Simulation summary

When ThOs2SiC [Cmcm] is calculated with r2SCAN, the total magnetic moment per formula unit is 0.00 μB. When strontium manganese palladium oxide (Sr4MnPdO6) [C2/m] is calculated with GAM (remark: another spin order may be lower), the total magnetic moment per formula unit is 4.95 μB. We ran r2SCAN+rVV10 on cobalt gold selenide (Co2Au2Se5) [C2/m] and found that its total magnetic moment per formula unit is 0.23 μB. We ran HSE06 on thallium manganese chloride (Tl2MnCl6) [Fm-3m] (remark: other calculations of this phase find no net moment) and found that its total magnetic moment per formula unit is 3.00 μB.